According to DFT (r2SCAN), N3 Sc2 Ti1 (I4/mmm) has a relative spread of the superconducting gap over the Fermi surface (r2SCAN, with any SOC correction) of 319 %, a clean-limit λL (r2SCAN, SOC-corrected where applicable) of 47 nm, a r2SCAN superconducting coherence length in the clean limit, including any spin-orbit correction of 506 nm, a r2SCAN λ⟨ω²⟩ with spin-orbit correction where applied of 841 meV², a logarithmic moment ω_log of the Eliashberg spectral function at the r2SCAN level, after any spin-orbit correction of 34.7 meV and a Jd (clean limit) of 8.8 MA/cm².